Calculated properties

BaRuSi in P4/nmm
functional: PBE
magnetic moment per atom: 0.00 μB/atom

CoCuAl in F-43m, +1% biaxial strain in the (111) plane
functional: PBEsol
magnetic moment per atom: 0.21 μB/atom

Mg2PtBe in P6_3/mmc
functional: r²SCAN+rVV10
magnetic moment per atom: 0.00 μB/atom

Cu3NbSe2S2 in F-43m
functional: r²SCAN+rVV10
magnetic moment per atom: 0.00 μB/atom

Li11Sr2O3N3 in P-6m2
functional: r2SCAN
magnetic moment per atom: 0.00 μB/atom

Be2MoF6 in Amm2
functional: r²SCAN+U
magnetic moment per atom: 0.00 μB/atom

MnFe2Al5 in I4/mmm
functional: r2SCAN
remark: the magnetic order is undecided
magnetic moment per atom: 0.88 μB/atom

YTeCl in P2_1/m
functional: r²SCAN+D4
magnetic moment per atom: 0.00 μB/atom

MgFeF6 in C2/c
functional: r²SCAN+U
remark: the magnetic order is undecided
magnetic moment per atom: 0.00 μB/atom

zinc phosphorus triselenide in P-31m
functional: r²SCAN+rVV10
magnetic moment per atom: 0.00 μB/atom

Lu2MgSe4 in Cmmm
functional: r2SCAN
magnetic moment per atom: 0.00 μB/atom

potassium magnesium trichloride in Pm-3m
functional: r²SCAN+rVV10
magnetic moment per atom: 0.00 μB/atom